[r2SCAN meta-GGA] ScPt2B (P6222): energy above hull = 10 meV/atom, cohesive energy = 6.40 eV/atom, states at Fermi level = 0.16 per eV per atom, unenhanced Sommerfeld coefficient = 1.52 mJ/(mol K²), density = 12.29 g/cm³, formation energy with spin-orbit coupling = -0.986 eV/atom
[r2SCAN, harmonic, at constant volume] CrB-type YGe (Cmcm): harmonic heat capacity at 298 K by r2SCAN = 47.6 J/(mol K)